DFT results

Within r2SCAN, Ba2ZnO3 [Cmcm] (no spin) is found to have an enthalpy of formation of -2.4 eV atom⁻¹.
Within r2SCAN+rVV10, K2CaZr(C2O4)4·8H2O [I-4] is found to have an average partial charge on potassium by Bader partitioning of 0.89 e, an average partial charge on calcium by Bader partitioning of 1.66 e, an average partial charge on zirconium by Bader partitioning of 2.74 e, an average partial charge on hydrogen by Bader partitioning of 0.62 e, an average partial charge on carbon by Bader partitioning of 1.75 e and an average partial charge on oxygen by Bader partitioning of -1.25 e.
Within r2SCAN with HSE06 band edges, Sc in contact with SiO2 (remark: a learned potential made the glass; doubtful) is found to have a hole Schottky barrier of 5.93 eV.
Within r2SCAN, V7Ru [Im-3m, no. 229] is found to have a transverse contraction ratio of 0.43, a ρ_calc of 7.21 g/cm³ and a K of 214 GPa.
Tl2VF6 [Immm, no. 71] was studied in r2SCAN+U (remark: elastically unstable), where its elastic constant C11 equals 32.3 GPa, its elastic constant C12 equals 19.6 GPa, its elastic constant C13 equals 19.2 GPa, its elastic constant C22 equals 32.1 GPa, its elastic constant C23 equals 18.4 GPa and its elastic constant C33 equals 32.4 GPa.
Within sX-LDA, Ba2LuBiO6 [R-3, no. 148] is found to have a calculated bandgap of 3.4 eV.
Within r2SCAN, Ba2LaTaO6 (111) [P21/c, no. 14] (top layer 2 O, then 2 O and O) is found to have a specific surface energy of 0.9 J m⁻².
Within r2SCAN, Pd5CuZn4 [P4/mmm, no. 123] is found to have a mean ε2 over 800–2500 nm (interband only, no Drude term) of 23.
Within r2SCAN, SrCuF6 [R-3m] (remark: has imaginary modes; without LO-TO splitting) is found to have a highest phonon wavenumber at q = 0 (without LO–TO splitting) of 563 cm-1.
Within r2SCAN, Nb2Mo4Ge3C3 [C2/c, no. 15] is found to have an EFG tensor eigenvalue V_zz for Nb of -0.52 ×10²¹ V/m², a quadrupole asymmetry parameter for niobium of 0.45, a Nb quadrupolar coupling constant C_Q (absolute value) of 4.02 MHz and a highest nuclear quadrupole resonance frequency of niobium of 0.658 MHz.
Within r2SCAN+U+rVV10, InCrBr7 [P-1] is found to have an atomic volume of 29 A^3/atom.
Within r2SCAN + SOC, electrons in Li3AlMo2O6(AsO4)2 [P-1] is found to have a S (600 K, doping 1e+18 cm⁻³) of -767 uV/K, a S (600 K, doping 1e+19 cm⁻³) of -569 uV/K, a S (600 K, doping 1e+20 cm⁻³) of -370 uV/K and a S (600 K, doping 1e+21 cm⁻³) of -174 uV/K.
Within r2SCAN, CaMn2C2 [Fddd, no. 70] is found to have a CIELAB lightness L* of 70, a redness (a*) of 3, a CIELAB yellow-blue coordinate b* of 4 and a C* value in CIELAB color space of 5.
NaBaHgBi [F-43m, no. 216] (biaxially strained by +1.5% in the (111) plane) was studied in MS2 (remark: doubtful), where its conduction-band effective mass equals 0.39 m_e.
Within r2SCAN+rVV10, Pb2PaBr8 [C2/m, no. 12] is found to have an absolute value of the spin moment μ_S at the Pa site (SOC included) of 0.89 μB and a net μ_spin (SOC) of 0.93 μB per formula unit.
Within r2SCAN, RbKLiFeF6 [F-43m, no. 216] is found to have a maximum local magnetic moment of 4.03 μB, a μ_0M of 0.00 T and a min(E_non-FM) − E_FM of -2 meV per magnetic atom.
MgTa2Rh3 [P4/mmm, no. 123] was studied in r2SCAN, where its density of states at the Fermi level equals 0.71 per eV per atom.
Within HSE06, Fr4CdNi3F12 [R-3m, no. 166] is found to have a calculated E_g (direct) of 5.54 eV and a calculated band gap including spin-orbit coupling of 5.51 eV.
VFe3Ni4 [I4/mmm, no. 139] was studied in r2SCAN + SOC, where its total spin magnetisation (μ₀M_spin) equals 1.16 T.
Within PET-OMAD-S+D3(BJ) (machine-learned potential), Al8PAs5Sb2 [R3m, no. 160] is found to have a compression modulus of 68 GPa.
Within rVV10, TiHfSSe3 [P3m1, no. 156] (remark: without LO-TO splitting) is found to have a highest phonon wavenumber at q = 0 (without LO–TO splitting) of 305 cm-1.
Within r2SCAN, Fe4NiIr2 [C2/c] is found to have an absolute value of the spin moment μ_S at the Fe site (SOC included) of 2.98 μB, an absolute value of the spin moment μ_S at the Ni site (SOC included) of 0.88 μB and an absolute value of the spin moment μ_S at the Ir site (SOC included) of 0.14 μB.
Within r2SCAN with HSE06 band edges, Al at the Sn position in Mg2SnGeP4 [I-4, no. 82] (in the growth regime where the defect forms most readily) (remark: further charges may be stable) is found to have an E_form (E_F at midgap) of 0.42 eV.
Sn2ZrPbO6 [P4mm] was studied in HSE06 (remark: doubtful), where its hole eff. mass (directional harmonic avg.) equals 0.731 m_e.